First-principles data

crystal & space group & functional & computed least direct gap [eV] \\
\hline
tetragonal Pb$_2$AcF$_7$ (lead actinium fluoride) & I4/mmm, tetragonal & r2SCAN+rVV10 & 5.29 \\